monoclinic Ca5 F4 N4 Sr3 in Cm by SOGGA11 -> unit cell volume 593.2 Å³, number of formula units Z 2, volume per atom 18.54 Å³
tetragonal BaC2 in I4/mmm by GGA-PBEsol -> volume of the unit cell 136.7 Å³, number of atoms in the cell 6
orthorhombic Ca1 La2 Li3 Tl3 in Amm2 by r2SCAN meta-GGA -> conventional cell volume 490.0 Å³, number of atoms in the cell 18
rhombohedral Br1 Na1 O3 in R3m by SevenNet-0 (machine-learned potential) -> cell volume V (hexagonal axes, 15 atoms) 258.3 Å³
infinite-layer NdNiO2 by r2SCAN meta-GGA -> conventional cell volume (Z = 1) 50.28 Å³
orthorhombic C1 Hf1 N2 Ti2 in Imm2 by PET-OMAD-S (machine-learned potential) -> volume of the conventional unit cell 123.4 Å³, number of atoms in the cell 12
cubic Ir3 Ta1 Ti4 in Im-3m by r2SCAN meta-GGA -> unit cell volume (16 atoms) 242.9 Å³
rhombohedral Ca1 O6 W1 Zn2 in R3 by HSE06 hybrid DFT -> conventional cell volume (hexagonal axes, Z = 3) 360.3 Å³
TbB2 in P6/mmm by vdW-DF-cx -> unit cell volume 36.36 Å³, number of atoms in the cell 3
tetragonal Co1 Fe1 Mn2 in P4/nmm by r2SCAN meta-GGA -> conventional cell volume (Z = 2) 98.56 Å³
cubic Mn1 Sn1 Ti2 in Fm-3m by PET-OMat-S (machine-learned potential) -> volume of the conventional unit cell 265.6 Å³, number of formula units Z 4
cubic Cd4 Se1 Te3 in P-43m by revPBE+D3(BJ) -> conventional cell volume 261.2 Å³, number of formula units Z 1
fluorite-type AuAl2 by BEEF-vdW -> unit cell volume (Z = 4) 225.0 Å³, volume per atom 18.75 Å³
monoclinic Mo1 Se2 Te2 W1 in P2_1/m by PBE+D3(BJ) -> unit cell volume (12 atoms) 273.9 Å³, volume per atom 22.82 Å³
Mg2Mo4Ni5Rh in I4/mmm by r2SCAN meta-GGA -> unit-cell volume 321.3 Å³, number of formula units Z 2
orthorhombic Ge1 O4 Zr1 in Cmmm by r2SCAN meta-GGA -> unit-cell volume 133.8 Å³, number of atoms in the cell 12, volume per atom 11.15 Å³
wurtzite ZnTe in P6_3mc by PBE+D3 -> conventional cell volume 113.3 Å³, number of atoms in the cell 4, volume per atom 28.31 Å³
orthorhombic Al1 Ba1 Cu1 S3 in Cmcm by r2SCAN meta-GGA -> unit-cell volume 482.5 Å³, number of formula units Z 4
cubic Cu1 Zn1 in Fd-3m by GGA-PBEsol -> cell volume V (32 atoms) 395.1 Å³
orthorhombic Ba1 Ca1 I3 in Cmc2_1 by r²SCAN+rVV10 -> conventional cell volume (Z = 8) 1626 Å³
triclinic Ge1 Si1 in P1 by AM05 -> unit-cell volume 154.9 Å³, number of formula units Z 4
hexagonal Cs1 Gd1 S2 in P6_3/mmc by r2SCAN meta-GGA -> unit-cell volume 238.3 Å³, number of atoms in the cell 8
tetragonal Ag1 Ga1 Zr4 in I422 by GGA-PBEsol -> unit-cell volume 241.2 Å³, number of atoms in the cell 12
orthorhombic Si1 Ti1 in Cmmm by PET-OMAD-S (machine-learned potential) -> unit cell volume 56.37 Å³, number of formula units Z 2
LiNb10O18 in P21/c by r2SCAN meta-GGA -> volume of the conventional unit cell (58 atoms) 711.7 Å³
rock-salt NaBr by GGA-PBE -> unit cell volume (Z = 4) 220.0 Å³
monoclinic Cs1 In1 P1 in C2/m by r2SCAN meta-GGA -> unit cell volume 378.2 Å³, number of formula units Z 4, volume per atom 31.52 Å³
LiGaTe2 in P41212 by r²SCAN+D4 -> unit cell volume (Z = 4) 493.9 Å³
rhombohedral Cd2 S3 Te2 Zn3 in R3m by r2SCAN meta-GGA -> conventional cell volume (hexagonal axes, 30 atoms) 760.2 Å³
triclinic C4H6Cl10Ge4 in P-1 by rVV10 -> unit-cell volume 455.3 Å³, number of formula units Z 1
trigonal Hf2 N4 Ti1 Zr1 in P3m1 by GGA-PBEsol -> unit cell volume 88.05 Å³, number of formula units Z 1
PdCuPSeS in Cmc21 by SevenNet-0 (machine-learned potential) (remark: doubtful: it relaxed to a cell whose proportions differ from the given one's by over 8%) -> volume of the conventional unit cell (20 atoms) 372.4 Å³